Simulation summary

- As2 Pt1 Th2 (10-10) surface (P63/mmc, hexagonal): r2SCAN+rVV10 specific surface energy 1.60 J m⁻²
- Cd2 Ni1 O4 (100) surface (C2/m, monoclinic), nonmagnetic calculation: r2SCAN+U specific surface energy 1.13 J m⁻²
- Nb8 Ni1 (100) surface (I4/mmm, tetragonal), d_slab = 14.3 Å: r2SCAN meta-GGA specific surface energy 2.64 J m⁻²
- TiWCu (P4/nmm), (110) surface: r2SCAN meta-GGA specific surface energy 2.47 J m⁻²
- IrNi2 (I4/mmm), (001) surface, 5.1 Å film: DFT (PBEsol) specific surface energy 2.52 J m⁻²
- Lu1 Nd1 O6 Sc2 (121) surface (P21/m, monoclinic): r2SCAN meta-GGA specific surface energy 1.29 J m⁻²
- Cu3 Ga1 Te4 (100) surface (I-42m, tetragonal): r2SCAN+rVV10 specific surface energy 0.59 J m⁻²
- N24 Si17 Ti1 (100) surface (Pm, monoclinic): r2SCAN meta-GGA specific surface energy 2.48 J m⁻²
- Ge1 Mg8 Sb1 (103) surface (Pmmm, orthorhombic): r2SCAN+rVV10 specific surface energy 0.75 J m⁻²
- Ag1 Pd1 Pt1 Zn1 (100) surface (P4mm, tetragonal), terminated by half a plane of PdPt, with AgZn beneath: r2SCAN meta-GGA specific surface energy 1.58 J m⁻²
- F4 Fe1 Sn1 (100) surface (P-1, triclinic), terminated by half a plane of Fe, with F beneath: r2SCAN+U specific surface energy 0.36 J m⁻²
- Cu1 La1 Mg1 Se3 (101) surface (P21/m, monoclinic), Se-terminated, with Mg beneath: r2SCAN meta-GGA specific surface energy 0.71 J m⁻²
- perovskite praseodymium gallate (001) surface, terminated by 2 O, with O beneath: r2SCAN meta-GGA specific surface energy 1.50 J m⁻²
- monoclinic double perovskite Sr2ScNbO6 (11-2) surface: r2SCAN meta-GGA specific surface energy 1.35 J m⁻²
- L12 Pd3Au (221) surface: RPBE specific surface energy 1.11 J m⁻²
- Mg2 Ni1 O8 Ta2 (100) surface (C2/c, monoclinic), Mg-terminated, with O beneath: r2SCAN+U specific surface energy 1.11 J m⁻²
- P1 Se2 Zr2 (0001) surface (P63mc, hexagonal): r2SCAN+D4 specific surface energy 0.13 J m⁻²
- K3 N3 W1 (11-1) surface (C2/m, monoclinic): r2SCAN meta-GGA specific surface energy 0.34 J m⁻²
- Ru2 Sn2 Zn3 (100) surface (Pnma, orthorhombic), terminated by ZnSn (out of RuZnSn2), with RuSn (out of RuZnSn2), Zn, RuZn, RuZn, Zn, RuZnSn2, RuZnSn2 and Zn beneath: r2SCAN meta-GGA specific surface energy 1.62 J m⁻²
- BaB6 (barium hexaboride) (Pm-3m, cubic), (110) surface plane, d_slab = 6.0 Å: vdW-DF3-opt1 (remark: doubtful: it includes the strain energy of another functional's geometry) specific surface energy 2.82 J m⁻²
- Rb2AgAsS4 (P-1), (001) surface, ending in Ag over 2 S: r2SCAN+rVV10 specific surface energy 0.39 J m⁻²
- Sc1 Zr2 (001) surface (Cmcm, orthorhombic), Sc1 Zr2-terminated, with Sc1 Zr2 beneath: r2SCAN meta-GGA specific surface energy 1.63 J m⁻²
- Ag1 Ga5 Mg4 (101) surface (P4/mmm, tetragonal), d_slab = 8.9 Å: HSE06 hybrid DFT (remark: doubtful: it includes the strain energy of another functional's geometry) specific surface energy 0.79 J m⁻²
- Fe1 Ga5 Gd1 O36 Y17 (010) surface (Cm, monoclinic): r2SCAN meta-GGA specific surface energy 1.59 J m⁻²